First-principles data

r2SCAN gives rhombohedral MgY₃Ca₃S₈ (R-3m) a Ca 3d PDOS at E_F (states/eV/Ca atom) of 0.26, an Y 4d PDOS at E_F (states/eV/Y atom) of 0.60 and a S 3p PDOS at E_F (states/eV/S atom) of 0.023.

r2SCAN gives hexagonal Co₆HfP₄ (P-6m2) a Hf 5d PDOS at E_F (states/eV/Hf atom) of 0.32, a Co 3d PDOS at E_F (states/eV/Co atom) of 0.38 and a P 3p PDOS at E_F (states/eV/P atom) of 0.11.

r2SCAN predicts that orthorhombic W₁₄TaHf (Cmmm) has a Hf 5d PDOS at E_F (states/eV/Hf atom) of 0.24, a Ta 5d PDOS at E_F (states/eV/Ta atom) of 0.24 and a W 5d PDOS at E_F (states/eV/W atom) of 0.28.

r2SCAN gives cubic AgPdSrBa (F-43m) a Ba 5d PDOS at E_F (states/eV/Ba atom) of 1.00, a Sr 4d PDOS at E_F (states/eV/Sr atom) of 0.51, a Pd 4d PDOS at E_F (states/eV/Pd atom) of 0.10 and an Ag 4d PDOS at E_F (states/eV/Ag atom) of 0.023.

r2SCAN+rVV10 gives monoclinic InSr₃O (C2/c) a Sr 4d PDOS at E_F (states/eV/Sr atom) of 0.24, an In 5s PDOS at E_F (states/eV/In atom) of 0.017, an In 5p PDOS at E_F (states/eV/In atom) of 0.85 and an O 2p PDOS at E_F (states/eV/O atom) of 0.019.

r2SCAN gives tetragonal InZrHf₂ (P4/mmm) a Hf 5d PDOS at E_F (states/eV/Hf atom) of 0.80, a Zr 4d PDOS at E_F (states/eV/Zr atom) of 0.90, an In 5s PDOS at E_F (states/eV/In atom) of 0.015 and an In 5p PDOS at E_F (states/eV/In atom) of 0.21.

r2SCAN predicts that cubic Al₂NiZr₃C (Fd-3m) has a Zr 4d PDOS at E_F (states/eV/Zr atom) of 0.64, a Ni 3d PDOS at E_F (states/eV/Ni atom) of 0.32, an Al 3p PDOS at E_F (states/eV/Al atom) of 0.29 and a C 2p PDOS at E_F (states/eV/C atom) of 0.068.

r2SCAN predicts that rhombohedral AlZn₃Mg₂ (R-3m) has a Zn 3d PDOS at E_F (states/eV/Zn atom) of 0.010 and an Al 3p PDOS at E_F (states/eV/Al atom) of 0.29.

r2SCAN+rVV10 gives orthorhombic LaBa₂GeSe₅ (Cmc2₁) a Ba 5d PDOS at E_F (states/eV/Ba atom) of 0.007, a La 5d PDOS at E_F (states/eV/La atom) of 0.014, a La 4f PDOS at E_F (states/eV/La atom) of 0.002, a Ge 4s PDOS at E_F (states/eV/Ge atom) of 0.10, a Ge 4p PDOS at E_F (states/eV/Ge atom) of 0.061 and a Se 4p PDOS at E_F (states/eV/Se atom) of 0.036.

r2SCAN gives rhombohedral Ga₃Ru₆Mn₆Ge (R-3m) a Mn 3d PDOS at E_F (states/eV/Mn atom) of 0.46, a Ru 4d PDOS at E_F (states/eV/Ru atom) of 0.70, a Ga 4s PDOS at E_F (states/eV/Ga atom) of 0.023, a Ga 4p PDOS at E_F (states/eV/Ga atom) of 0.13, a Ge 4s PDOS at E_F (states/eV/Ge atom) of 0.022 and a Ge 4p PDOS at E_F (states/eV/Ge atom) of 0.090.

r2SCAN gives monoclinic Au₂IrMg₈ (C2/m) an Ir 5d PDOS at E_F (states/eV/Ir atom) of 0.45 and an Au 5d PDOS at E_F (states/eV/Au atom) of 0.035.

r2SCAN predicts that hexagonal SnPt₂Sc₄ (P6₃/mmc) has a Sc 3d PDOS at E_F (states/eV/Sc atom) of 0.42, a Pt 5d PDOS at E_F (states/eV/Pt atom) of 0.11, a Sn 5s PDOS at E_F (states/eV/Sn atom) of 0.007 and a Sn 5p PDOS at E_F (states/eV/Sn atom) of 0.16.

r2SCAN gives Ca2Ni2Al (C2/c) a Ca 3d PDOS at E_F (states/eV/Ca atom) of 0.23, a Ni 3d PDOS at E_F (states/eV/Ni atom) of 0.35 and an Al 3p PDOS at E_F (states/eV/Al atom) of 0.73.

r2SCAN+rVV10 predicts that monoclinic U₃AgCs₂Se₈ (Cm) has an Ag 4d PDOS at E_F (states/eV/Ag atom) of 0.003, a U 6d PDOS at E_F (states/eV/U atom) of 0.034, a U 5f PDOS at E_F (states/eV/U atom) of 0.51 and a Se 4p PDOS at E_F (states/eV/Se atom) of 0.024.

r2SCAN gives La4W3N10 (I4/mmm) a La 5d PDOS at E_F (states/eV/La atom) of 0.046, a La 4f PDOS at E_F (states/eV/La atom) of 0.033, a W 5d PDOS at E_F (states/eV/W atom) of 0.044 and a N 2p PDOS at E_F (states/eV/N atom) of 0.26.

r2SCAN predicts that La3Pt8Au (R3m) has a La 5d PDOS at E_F (states/eV/La atom) of 0.45, a La 4f PDOS at E_F (states/eV/La atom) of 0.056, a Pt 5d PDOS at E_F (states/eV/Pt atom) of 0.42 and an Au 5d PDOS at E_F (states/eV/Au atom) of 0.054.